Compound  Symmetry  System  Functional  Result
orthorhombic Ba3CaSe4  #65  at 600 K  r²SCAN+rVV10  median MFP of heat-carrying phonons 17 nm; median vg of heat-carrying phonons 1.9 km/s; median heat-carrier lifetime 8.8 ps
perovskite DyVO3  -  -  r²SCAN+U  avg. Bader charge (Dy) 2.18 e; avg. Bader charge (V) 1.92 e; avg. Bader charge (O) -1.37 e